{"formula": "Pt2SSe3", "sg": "Pm", "xc": "PBE+D3(BJ)", "conventional cell volume [Å³]": 114.9, "number of formula units Z": 1}
{"formula": "HfSSe", "sg": "Pnma", "xc": "DFT (r2SCAN)", "remark": "doubtful: two programs disagree under PBEsol", "cell volume V (12 atoms) [Å³]": 256.0}